First-principles data

With DFT-r2SCAN, we obtain for orthorhombic Cs1 Mo1 O6 Pa1 in Imma, no. 74 a mean Bader basin volume V_Bader of Cs of 39.8 Å3, a mean Bader basin volume V_Bader of Pa of 15.8 Å3, a mean Bader basin volume V_Bader of Mo of 8.4 Å3 and a mean Bader basin volume V_Bader of O of 15.9 Å3. Calculations on tetragonal Br2 Cs1 H4 N1 in I4₁/amd, no. 141 with DFT-r2SCAN yield a Br 4p electron count per atom (filled states) of 5.8 and a mean energy of the filled bromine 4p states measured from the valence band edge of -0.35 eV. With r²SCAN+rVV10, we obtain for 4H silicon carbide (11-20)/Cmcm magnesium dititanate (110) an interface separation energy of 2.21 J m-2, a shortest nearest-neighbour distance across the interface of 1.70 Å and an interfacial dipole energy of 1.56 eV. With DFT-HSE06, we obtain for a pair made of substitutional S and the Si self-interstitial in silicon (Si) (remark: S_Si–Si_i(0) has rearranged away from the named sites) a net spin magnetic moment m_s at defect charge 0 of 0 μ_B. With HSE06 + spin-orbit coupling, we obtain for hole carriers in monoclinic Bi3 Sc1 Se6 in P2₁/m, no. 11 a 900 K Seebeck coefficient when doped to 1e+18 carriers per cubic centimeter of -82 uV/K, a 900 K Seebeck coefficient when doped to 1e+19 carriers per cubic centimeter of 257 uV/K, a 900 K Seebeck coefficient when doped to 1e+20 carriers per cubic centimeter of 236 uV/K and a 900 K Seebeck coefficient when doped to 1e+21 carriers per cubic centimeter of 100 uV/K. With r²SCAN+rVV10, we obtain for orthorhombic francium peroxide (Fr₂O₂) in Immm, no. 71 an effective electron mass in the a direction of 0.35 m_0, a m_e* along c of 0.45 m_0 and a b-axis electron effective mass of 2.0 m_0. With DFT-r2SCAN, we obtain for orthorhombic Ag7 F2 S2 Se1 in Imm2, no. 44 a plasma frequency ω_p of 1.67 eV, a root-mean-square Fermi velocity of 2.77 ×10⁵ m/s, a figure of merit ρ_0λ of 55.0 ×10⁻¹⁶ Ω m², a minimum unscreened plasma frequency of 0.80 eV, a maximum plasma frequency of 2.63 eV and a ρλ along the most favorable axis of 24.4 ×10⁻¹⁶ Ω m². Calculations on the (112) orthorhombic Al1 Co1 Fe2 surface in Immm, no. 71 with DFT-r2SCAN yield a vacuum work function of 4.74 eV. Calculations on trigonal Ba3 O9 Sb2 Sn1 in P-3m1, no. 164 with DFT-r2SCAN yield a density of states at the Fermi level with spin-orbit coupling of 0.07 per eV per atom. Calculations on hexagonal B6 Nb2 Y1 in P6/mmm, no. 191 with DFT-r2SCAN yield a L* of 76, a CIE a* of -1, a b* coordinate in CIELAB colour space of 3 and a metric chroma C*_ab of 3. Calculations on Y4CuTe2Se in P2/m with r²SCAN+rVV10 yield an absorption cross section per unit volume of a small sphere in water from 400 to 700 nm of 17 μm²/μm³ and an absorption cross section per unit volume of a small sphere in water from 700 to 1350 nm of 13 μm²/μm³. Calculations on orthorhombic As1 Au1 S1 in Pca2₁, no. 29 with rev-vdW-DF2 yield an average volume per atom of 22.1 Å3/atom.